{"formula": "Al in place of Ge or Si at the interface of Si0.75Ge0.25 on Si(001)", "case": "1.69×10¹⁴ per cm²", "xc": "DFT (r2SCAN)", "remark": "the alloy is an ordered stand-in", "impurity energy at the interface relative to the Si interior [eV]": -0.18, "E(solute at interface) − E(solute in bulk Si0.75Ge0.25) [eV]": 0.04, "partition energy in Si0.75Ge0.25 relative to Si [eV]": -0.22}